Calculated properties

- Ba2CdBi2 (Ibam): r²SCAN+rVV10 EFG tensor eigenvalue V$_{zz}$ for Bi -36.7 ×10²¹ V/m², (V$_{xx}$ − V$_{yy}$)/V$_{zz}$ at the Bi site 0.46, magnitude of the Bi quadrupole coupling constant 374 MHz, frequency of the uppermost Bi NQR line 61.2 MHz